Computed values

Task: estimate the HSE06 result for CuTi$_3$S$_6$ in R-3, No. 148.
Answer: formation energy from the elements -1.3 eV per atom

Q: What does r2SCAN give for SrRhCuSi$_2$ in I-4m2, No. 119?
A: The formation energy from the elements is -0.6 eV per atom.

Q: What does HSE06+D3 give for SbSiTe₃ in R3̄, No. 148?
A: The formation energy from the elements is -0.1 eV per atom.

Q: What does r2SCAN give for Y$_5$Rh$_2$Au$_2$ in Cmce, No. 64?
A: The formation energy from the elements is -0.8 eV per atom.

Task: estimate the LDA result for AgGaCl$_3$Br in P1, No. 1 (remark: doubtful: it includes the strain energy of another functional's geometry).
Answer: formation energy from the elements -1.0 eV per atom

Q: What does r2SCAN give for NiP2 in Pnnm?
A: The formation energy from the elements is -0.4 eV per atom.
Experiment gives NiP2 (C2/c) a formation enthalpy of -40 kcal/mol, or -0.578 eV/atom (298 K).

Task: estimate the PET-MAD-S 1.6 (machine-learned potential) result for PbAu$_2$SiS$_4$ in I222, No. 23.
Answer: formation energy from the elements -0.5 eV per atom

Q: What does r2SCAN+D3 give for o-lithium borohydride?
A: The formation energy from the elements is -0.4 eV per atom.
As measured, LiBH4 (Pnma) has a formation enthalpy of -190.8 kJ/mol (298 K).

Task: estimate the LDA result for RuCo$_4$Al$_5$ in P4/mmm, No. 123 (remark: doubtful: it includes the strain energy of another functional's geometry).
Answer: formation energy from the elements -0.7 eV per atom

Task: estimate the BEEF-vdW result for AgInSe in Cmcm.
Answer: formation energy from the elements -0.1 eV per atom

Q: What does r2SCAN give for yttrium orthovanadate in I4$_1$/amd, No. 141?
A: The formation energy from the elements is -3.3 eV per atom.

Task: estimate the r2SCAN result for Ru₂CeSi₂ in I4/mmm, No. 139.
Answer: formation energy from the elements -0.9 eV per atom